DFT results

According to HSE06+SOC, hole-type charge carriers in C6H12MgO14P2 (P-1) (remark: The holes are so heavy that they may hop rather than move in bands, which the calculation assumes) has a highest power factor over relaxation time (300 K) of 4.6 ×10¹⁰ W/(m K² s), a highest power factor over relaxation time (600 K) of 5.9 ×10¹⁰ W/(m K² s) and a highest power factor over relaxation time (900 K) of 5.3 ×10¹⁰ W/(m K² s).